First-principles data

[r2SCAN meta-GGA] BaN₄Sr₂W (Pmn2₁): a-axis hole effective mass = 1.1 m0, mh* along c = 4.0 m0, mh* (∥ b) = 11 m0
[r2SCAN+rVV10] Br₅CPr₃ (P1̄): mh* (12° from b) = 0.38 m0, hole mass 21° off the ab-plane normal = 2.4 m0, valence-band hole effective mass at an angle of 5° to the reciprocal axis a* = 8.9 m0
[r2SCAN+rVV10] C₁₄H₁₂O₃ (P1̄): effective mass of holes at 13° to the ac-plane normal = 4.7 m0, hole effective mass at 6° from the a axis = 16 m0
[r2SCAN meta-GGA] Cl₃O₁₂Y (P6₃/m): ab-plane hole mass = 46 m0, mh* along c = 15 m0
[r2SCAN+U] Cl₂F₄MoTl₂ (C2/m): mh* (∥ b) = 1.1 m0, m* of holes at 4° from the c-axis = 14 m0
[r2SCAN meta-GGA] NaLiHSiB3O8 (P21/c): hole effective mass at 7° from [101̄] = 8.8 m0, hole effective mass at 2° from [101] = 12 m0, mh* (∥ b) = 21 m0
[r2SCAN+rVV10] C₁₂H₈F₂N₂O₂ (P1̄): hole effective mass at 2° from the a axis = 1.1 m0, m* of holes at 15° from the c-axis = 19 m0
[r2SCAN meta-GGA] GeO₆PtSr (P3̄1c): ab-plane hole mass = 1.0 m0
[r2SCAN+rVV10] Ca₃Cu₂I₂O₄ (I4/mmm): ab-plane hole mass = 0.36 m0
[r2SCAN meta-GGA] Bi6TiV2O16 (C2): hole effective mass at 16° from [101] = 2.6 m0, hole effective mass at 7° from [101̄] = 8.5 m0, mh* (∥ b) = 13 m0
[r2SCAN+U+rVV10] Br₆Cl₄MoNb (P1): hole effective mass at 9° from [110] = 4.4 m0, hole effective mass at 11° from [11̄0] = 10 m0, hole mass 12° off the ab-plane normal = 12 m0
[r2SCAN meta-GGA] LaN₄Sr₂Ta (Pmn2₁): a-axis hole effective mass = 1.1 m0, mh* along c = 2.6 m0, mh* (∥ b) = 42 m0
[r2SCAN+U] CuNiTeO6 (P42nm): ab-plane hole mass = 2.0 m0
[r2SCAN+rVV10] C₁₀H₈N₂O₆V₂Zn (P1̄): mh* (2° from b) = 2.1 m0, valence-band hole effective mass at an angle of 2° to the reciprocal axis a* = 32 m0